We ran r²SCAN+SOC on electrons in alpha-tellurium(IV) oxide (space group P4₁2₁2) and found that its Seebeck coefficient at 600 K (doping 1e+18 per cm³) is -738 μV/K, its Seebeck coefficient at 600 K (doping 1e+19 per cm³) is -539 μV/K, its Seebeck coefficient at 600 K (doping 1e+20 per cm³) is -342 μV/K and its Seebeck coefficient at 600 K (doping 1e+21 per cm³) is -153 μV/K. We ran r²SCAN+SOC on holes in B2 HfOs (remark: The undoped crystal's own electrons and holes change the coefficient by 10 μV/K or more up to 10²¹ per cm³ at 300 K, up to 10²¹ at 600 K and up to 10²¹ at 900 K, and the second set's often at heavier doping and lower temperature too. Those values hang on the overlap, and on giving electrons and holes the same relaxation time. HSE06 gives these bands no gap) and found that its Seebeck coefficient at 600 K (doping 1e+18 per cm³) is 9 μV/K, its Seebeck coefficient at 600 K (doping 1e+19 per cm³) is 9 μV/K, its Seebeck coefficient at 600 K (doping 1e+20 per cm³) is 10 μV/K and its Seebeck coefficient at 600 K (doping 1e+21 per cm³) is 11 μV/K.